crystal	space group	case	theory	result	measured
In<sub>3</sub>Se<sub>2</sub>S<sub>2</sub>	C2/m, #12	-	r2SCAN+rVV10	volume 27.7 Å³ per atom	-
15R-zinc sulfide (01-12) surface	R3m, #160	terminated by half a layer of Zn, with S, Zn, S and Zn beneath, from the bulk band edges	r2SCAN	surface electron affinity 3.77 eV	ZnS (zincblende, F-43m): surface electron affinity = 3.9 eV